Computed values

| crystal | symmetry | method | result |
|---|---|---|---|
| CdNdOBr3 | R-3m | r2SCAN+rVV10 | unit cell volume (hexagonal axes) 933.8 Å³; number of formula units Z 6 |
| Ag2Y3 | Cmmm | PET-OMAD-S (machine-learned potential) | unit cell volume 254.2 Å³; number of atoms in the cell 10 |
| CdIr | Pm-3m | r²SCAN | volume of the unit cell 32.96 Å³; number of atoms in the cell 2 |
| cubic cesium germanium iodide | Pm-3m | SCAN | unit cell volume (Z = 1) 206.2 Å³ |